Crystal  Case  Method  Interlayer binding energy E$_{b}$ of the two sheets [J/m²]
Mg2Ga2S5  sheet, two layers, parallel, S over S  r2SCAN+D3(BJ)  0.171